Calculations on monoclinic Sr₂BiFeO₆ in P2₁/c with r2SCAN+U yield a compression modulus of 146 GPa.